First-principles data

* Mg13Mn [C2/m], (010) surface, 8.7 Å film: PBEsol (remark: not the ground state) total magnetic moment per atom 0.22 μB per atom
* hexagonal Fe1 S6 Ta3 [P6₃22]: r²SCAN formation energy per atom -1.16 eV per atom
* hexagonal Au3 Y2 Zn6 [P-62m]: r²SCAN electronic density of states at the Fermi level N(E_F) 0.50 per eV per atom
* orthorhombic Ca1 Ni1 O4 Pd1 [Imma]: r2SCAN+U (remark: elastically unstable) D_calc 5.21 g cm⁻³
* half-Heusler YNiSb, negative charge carriers (e⁻): HSE06 + spin-orbit coupling Seebeck coefficient at 900 K and a carrier concentration of 1e+18 cm⁻³ -1 μV K⁻¹, Seebeck coefficient at 900 K and a carrier concentration of 1e+19 cm⁻³ -132 μV K⁻¹, Seebeck coefficient at 900 K and a carrier concentration of 1e+20 cm⁻³ -296 μV K⁻¹, Seebeck coefficient at 900 K and a carrier concentration of 1e+21 cm⁻³ -127 μV K⁻¹
* tetragonal Hf2 Rh1 Zn1 [P4/mmm]: r²SCAN formation energy per atom -0.55 eV per atom
* rhombohedral Ag2 Al6 Ga3 [R-3m]: r²SCAN ε′(633 nm) -52, imaginary permittivity ε″ at 633 nm 25
* AgCu3In4Te8 [P1]: r²SCAN fixed-lattice el-ph contribution to dE_g/dT at 300 K -0.10 meV/K, band gap ZPR at fixed lattice parameters -15 meV, phonon-induced band gap shift at 300 K (fixed lattice, including zero-point motion) -40 meV
* Ti4WCo5 [P4/mmm]: r2SCAN + spin-orbit coupling magnetic anisotropy constant K 2.33 MJ/m³, magnetocrystalline anisotropy energy 0.39 meV per magnetic atom, μ₀H_K 11 T, hardness parameter κ 3.21, theoretical limit of the magnetic energy product (BH)_max 57 kJ/m³, magnetic polarization J (spin only) 0.53 T
* trigonal Au1 Ge2 Ni1 [P-3m1]: r²SCAN formation energy per atom -0.09 eV per atom
* Li2Al2Si4O11(OH)2·H2O [P1]: r2SCAN shifted to the HSE06 gap refractive index at 589 nm in a direction 30° from the b axis 1.51, principal refractive index at 589 nm (36° from a) 1.52, n (λ = 589 nm, E at 33° to c) 1.53
* tetragonal Bi1 Sc1 Zr1 [P4/nmm]: PBEsol a 4.225 Å, c-axis length 7.935 Å, D_calc 8.094 g cm⁻³, ⟨d_NN⟩ 2.980 Å